Compound & Method & Remark & Result & experimental value \\
\hline
F-43m ZnSe(110) on Pnma YScO3(001) & r²SCAN+rVV10 & - & work of separation 1.30 J/m²; shortest distance across 1.95 Å; interface dipole 0.883 eV & - \\
P6/mmm LaZn5(0001) on R-3c LaAlO3(0001) & r²SCAN+rVV10 & this method failed a lab check: work of separation & work of separation 1.19 J/m² & - \\
orthorhombic InS(100)/cubic GaP(110) & r²SCAN+rVV10 & - & work of separation 0.635 J/m²; shortest distance across 2.30 Å; interface dipole 0.227 eV & - \\
hexagonal La(0001)/cubic Nb$_{3}$Pt(111) & r²SCAN+rVV10 & - & work of separation 3.28 J/m²; shortest distance across 2.88 Å; contact potential -0.53 eV & - \\
orthorhombic ZrSi(010)/monoclinic SrGeO$_{3}$(11-1) & r²SCAN+rVV10 & this method failed a lab check: work of separation & work of separation 0.84 J/m² & - \\
tetragonal Si$_{3}$Ge(210) [diamond structure (310)]/TiO$_{2}$(100) [P4$_{2}$/mnm] & r²SCAN+rVV10 & - & work of separation 1.32 J/m²; shortest distance across 1.68 Å; interface dipole -0.58 eV & - \\
sillenite Bi$_{12}$GeO$_{20}$(100)/HfO$_{2}$(001) [Pbca] & r²SCAN+rVV10 & - & work of separation 1.60 J/m²; shortest distance across 2.01 Å; interface dipole -2.45 eV & - \\
I41/amd TiO2(112) on Fdd2 Sr3As4(010) & r²SCAN+rVV10 & - & work of separation 0.687 J/m²; shortest distance across 2.44 Å; interface dipole 1.62 eV & - \\
Fm-3m Pt(111) on Imm2 Cu2GeTe3(010), fit 3 & r²SCAN+rVV10 & - & work of separation 1.94 J/m²; shortest distance across 2.55 Å; contact potential 1.15 eV & - \\
CsCl-type TbZn(100)/cubic LaRh$_{2}$(100) & r²SCAN+rVV10 & - & work of separation 3.44 J/m²; shortest distance across 2.41 Å; contact potential 0.29 eV & - \\
cubic CdS(110)/orthorhombic NiFe$_{2}$O$_{4}$(100) [spinel (110)] & r²SCAN+rVV10 & - & work of separation 1.22 J/m²; shortest distance across 2.32 Å; interface dipole -0.17 eV & - \\
TiN(001)–Ti-terminated 211 MAX-type Ti$_{2}$AlC(0001) interface & r²SCAN+rVV10 & - & work of separation 2.94 J/m²; work of adhesion (at most twice the metal's surface energy) 2.94 J/m²; contact angle 50 degrees; spacing 2.11 Å & - \\
Mg(0001)–scheelite-type LiYF$_{4}$(112) interface & r²SCAN+rVV10 & this method failed a lab check: a work of adhesion's change between two substrates & work of separation 0.36 J/m²; work of adhesion (at most twice the metal's surface energy) 0.36 J/m²; contact angle 117 degrees & - \\
cubic LaRh$_{2}$(110)/orthorhombic LiB$_{3}$O$_{5}$(100) & r²SCAN+rVV10 & this method failed a lab check: work of separation & work of separation 1.26 J/m² & - \\
hexagonal WS$_{2}$(0001)/SiC(110) [F-43m], fit 3 & r²SCAN+rVV10 & - & work of separation 0.356 J/m²; shortest distance across 3.16 Å; interface dipole -0.0672 eV & - \\
orthorhombic W$_{2}$C(010)/trigonal CaMg$_{2}$Sb$_{2}$(0001) & r²SCAN+rVV10 & this method failed a lab check: work of separation & work of separation 2.19 J/m² & - \\
rhombohedral Bi$_{4}$Se$_{3}$(0001)/bcc W(110) & r²SCAN+rVV10 & - & work of separation 2.22 J/m²; shortest distance across 2.49 Å; contact potential 0.235 eV & - \\
P63/m Nb3Te4(10-10) on I-42d AgGaTe2(110) & r²SCAN+rVV10 & this method failed a lab check: work of separation & work of separation 0.78 J/m² & - \\
tetragonal CaMoO$_{4}$(101)/rhombohedral TiNb$_{3}$O$_{6}$(11-20) & r²SCAN+rVV10 & - & work of separation 0.70 J/m²; shortest distance across 2.18 Å; interface dipole -0.70 eV & - \\
cubic AgSbF$_{6}$(110)/tetragonal HgCdTe$_{2}$(100) [zincblende (110)] & r²SCAN+rVV10 & - & work of separation 0.602 J/m²; shortest distance across 2.42 Å; interface dipole 1.29 eV & - \\
tetragonal LaOF(001)/cubic SiGe(110), fit 2 & r²SCAN+rVV10 & - & work of separation 1.01 J/m²; shortest distance across 1.72 Å; interface dipole -0.509 eV & - \\
orthorhombic GeS(001)/tetragonal HgCdTe$_{2}$(112) [zincblende (110)] & r²SCAN+rVV10 & - & work of separation 0.21 J/m²; shortest distance across 2.71 Å; interface dipole 0.20 eV & - \\
Ni(001)–ZrO$_{2}$(100) (polar orthorhombic hafnia type) interface & r²SCAN+rVV10 & this method failed a lab check: a work of adhesion's change between two substrates & work of separation 1.82 J/m²; work of adhesion (at most twice the metal's surface energy) 1.82 J/m²; contact angle 112 degrees & Ni on ZrO2: work of adhesion = 0.9 J/m² (liquid metal) \\
rock-salt KI(100)/trigonal CaZn$_{2}$As$_{2}$(0001) & r²SCAN+rVV10 & - & work of separation 0.321 J/m²; shortest distance across 2.90 Å; interface dipole -0.987 eV & - \\